Sr2NiTeO6 in P21/c by r²SCAN+U → unit cell volume (20 atoms) 248.6 Å³, volume per atom 12.43 Å³
ilmenite-type NaNbO3 in R-3 by AM05 → unit cell volume (hexagonal axes, Z = 6) 389.6 Å³
GaP by DFT (PBE) → unit cell volume (8 atoms) 170.4 Å³, volume per atom 21.30 Å³
CoPdPt2N in P4/mmm by MACE-MPA-0 (machine-learned potential) → unit cell volume 65.71 Å³, number of atoms in the cell 5, volume per atom 13.14 Å³
NbPd3 in Pmmn by r2SCAN meta-GGA → unit cell volume 122.6 Å³, number of atoms in the cell 8
NbZnCu4 in F-43m by r²SCAN+SOC → unit cell volume (24 atoms) 312.1 Å³
LiNbIrAl in P42/mmc by r2SCAN meta-GGA → unit cell volume (8 atoms) 117.4 Å³
TiSnPtSe6 in P3m1 by rev-vdW-DF2 → unit cell volume (9 atoms) 213.0 Å³
YLu3Cu4C4 in Pmm2 by r2SCAN meta-GGA → unit cell volume (12 atoms) 180.4 Å³
ZrPdAg2 in I4/mmm by HSE06 hybrid DFT → unit cell volume (Z = 2) 140.6 Å³
MoCr4 in I4/m by r2SCAN meta-GGA → unit cell volume (Z = 2) 134.7 Å³
HfWSiPd in Pmmm by SevenNet-l3i5 (machine-learned potential) (remark: doubtful: it relaxed to a cell whose proportions differ from the given one's by over 8%) → unit cell volume (Z = 1) 63.76 Å³